Calculated properties

With r2SCAN+U, we obtain for a neutral missing O atom in Ti2MgO4 in I41/a, no. 88 (O-rich) an energy of formation of 6.49 eV. With hybrid DFT (HSE06), we obtain for a neutral missing La atom (site 1 of 4) in Ir2La7Te2 in Imm2, no. 44 (33-atom cell, from the pure elements) (remark: doubtful: it includes the strain energy of another functional's geometry) an energy of formation of 1.71 eV.